Simulation summary

Crystal	Space group	Theory	Remark	Result
tetragonal TaCuAl2	P4/mmm, tetragonal	r²SCAN	-	volume of the unit cell (Z = 1) 58.68 Å³; volume per atom 14.67 Å³
orthorhombic TiNbMg	Imm2, orthorhombic	GGA-PBEsol	-	volume of the unit cell (6 atoms) 108.1 Å³
LaCuOSe	P4/nmm	r²SCAN	-	volume of the unit cell 144.9 Å³; number of atoms in the cell 8
B2 RuGa	-	RPBE	-	volume of the unit cell 28.38 Å³; number of formula units Z 1
tetragonal MnPdNi2	I4/mmm, tetragonal	SevenNet-0 (machine-learned potential)	-	volume of the unit cell (8 atoms) 102.8 Å³
In8Al2P8BiSb	Pm	r²SCAN	-	volume of the unit cell (Z = 1) 532.6 Å³
cubic Au3Si	Pm-3m, cubic	HSE	-	volume of the unit cell (4 atoms) 68.05 Å³
RuIrNi2Al4	R-3m	MACE-MPA-0 (machine-learned potential)	-	volume of the unit cell (hexagonal axes, Z = 3) 310.6 Å³
rhombohedral NaIBr6	R-3, rhombohedral	HSE	-	volume of the unit cell (hexagonal axes, Z = 3) 835.1 Å³
tetragonal AuCuGa4	P4/mmm, tetragonal	r²SCAN	-	volume of the unit cell 103.8 Å³; number of atoms in the cell 6
LiAg3	P63/mmc	PBE+D3(BJ)-ATM	-	volume of the unit cell 130.1 Å³; number of formula units Z 2
triclinic ordered Sr0.5Ca0.5Sn0.5Ge0.5Se2	P-1, triclinic	GGA-PBEsol	doubtful: it relaxed to a cell whose proportions differ from the given one's by over 8%	volume of the unit cell 634.6 Å³; number of atoms in the cell 24
Fe2CuGe	P4/mmm	r²SCAN	-	volume of the unit cell (20 atoms) 246.8 Å³
trigonal CdTaAsO6	P312, trigonal	r2SCAN+rVV10	-	volume of the unit cell (9 atoms) 106.6 Å³
hexagonal Zr3Ru3SiP2	P-62m, hexagonal	GGA-PBEsol	-	volume of the unit cell (Z = 1) 136.0 Å³
orthorhombic ordered In0.6Al0.4As0.8Sb0.2	Imm2, orthorhombic	r²SCAN	-	volume of the unit cell (20 atoms) 546.9 Å³
Tl2SnSb2S6	P-3	r2SCAN+rVV10	-	volume of the unit cell 295.0 Å³; number of formula units Z 1
orthorhombic KNbTeO6	Imma, orthorhombic	r2SCAN+rVV10	-	volume of the unit cell (36 atoms) 538.2 Å³
PuRhIn	P-62m	GGA-PBEsol	not the ground state	volume of the unit cell (9 atoms) 185.4 Å³
K3La2NdO6	C2/m	r²SCAN	-	volume of the unit cell 439.2 Å³; number of formula units Z 2
Hg2Ta2O7	Fd-3m	r²SCAN	-	volume of the unit cell (88 atoms) 1152 Å³
trigonal Ti2AlN3	P-3m1, trigonal	PET-OMat-S (machine-learned potential)	-	volume of the unit cell (Z = 1) 55.59 Å³
Li7TaO6	P-1	r2SCAN+rVV10	-	volume of the unit cell (Z = 2) 248.4 Å³
ilmenite-type MgGeO3	R-3	LDA	-	volume of the unit cell (hexagonal axes, Z = 6) 285.7 Å³